## LaTi4N6 (Cmcm)
r²SCAN results
resistivity–mean free path product: 31.2 10⁻¹⁶ Ω m²
best-axis ρλ product: 15.8 10⁻¹⁶ Ω m²
ρ0λ along the worst transport axis: 76.7 10⁻¹⁶ Ω m²
signed spin polarisation of the current (majority +, minority −): 0.00 %